Calculated properties

Crystal  Space group  System  Functional  Result
KNdW2O8  C2/m  at 600 K  r2SCAN  frequency at 50% cumulative lattice thermal conductivity 49 cm^-1; frequency at 90% cumulative lattice thermal conductivity 322 cm^-1
Cr5S8Zn  I-4m2  absolute temperature 300 K  r2SCAN  frequency at 50% cumulative lattice thermal conductivity 58 cm^-1; frequency at 90% cumulative lattice thermal conductivity 155 cm^-1
Ba3SSe2  C2/c  absolute temperature 600 K  r2SCAN+rVV10  frequency at 50% cumulative lattice thermal conductivity 41 cm^-1; frequency at 90% cumulative lattice thermal conductivity 83 cm^-1
AsIrS  Pca21  absolute temperature 600 K  r2SCAN  frequency at 50% cumulative lattice thermal conductivity 81 cm^-1; frequency at 90% cumulative lattice thermal conductivity 129 cm^-1
AgBaErSe3  Cmcm  absolute temperature 300 K  r2SCAN+rVV10  frequency at 50% cumulative lattice thermal conductivity 35 cm^-1; frequency at 90% cumulative lattice thermal conductivity 93 cm^-1
ceria (CeO2)  Fm-3m  absolute temperature 300 K  r2SCAN  frequency at 50% cumulative lattice thermal conductivity 128 cm^-1; frequency at 90% cumulative lattice thermal conductivity 331 cm^-1
B3CaCrO7  Cmme  absolute temperature 300 K  r2SCAN+U  frequency at 50% cumulative lattice thermal conductivity 118 cm^-1; frequency at 90% cumulative lattice thermal conductivity 468 cm^-1
FSTb  P4/nmm  absolute temperature 600 K  r2SCAN  frequency at 50% cumulative lattice thermal conductivity 67 cm^-1; frequency at 90% cumulative lattice thermal conductivity 223 cm^-1
F6NiTi  R-3  absolute temperature 300 K  r2SCAN+U  frequency at 50% cumulative lattice thermal conductivity 74 cm^-1; frequency at 90% cumulative lattice thermal conductivity 220 cm^-1
Fe2H3O9P3  P63/m  absolute temperature 300 K  r2SCAN+U  frequency at 50% cumulative lattice thermal conductivity 53 cm^-1
AgCaSe3Y  P21/m  absolute temperature 300 K  r2SCAN+rVV10  frequency at 50% cumulative lattice thermal conductivity 31 cm^-1; frequency at 90% cumulative lattice thermal conductivity 148 cm^-1
Al2Te5  I4/m  absolute temperature 600 K  r2SCAN+rVV10  frequency at 50% cumulative lattice thermal conductivity 31 cm^-1; frequency at 90% cumulative lattice thermal conductivity 84 cm^-1
C3Ca3Se  P1  absolute temperature 300 K  r2SCAN  frequency at 50% cumulative lattice thermal conductivity 65 cm^-1; frequency at 90% cumulative lattice thermal conductivity 178 cm^-1
β-Li3PO4  Pmn21  at 600 K  r2SCAN  frequency at 50% cumulative lattice thermal conductivity 99 cm^-1; frequency at 90% cumulative lattice thermal conductivity 200 cm^-1
B16Co5  Pmma  absolute temperature 300 K  r2SCAN  frequency at 50% cumulative lattice thermal conductivity 113 cm^-1; frequency at 90% cumulative lattice thermal conductivity 260 cm^-1
Ga5P3Te3  Pmm2  absolute temperature 600 K  r2SCAN+rVV10  frequency at 50% cumulative lattice thermal conductivity 55 cm^-1; frequency at 90% cumulative lattice thermal conductivity 113 cm^-1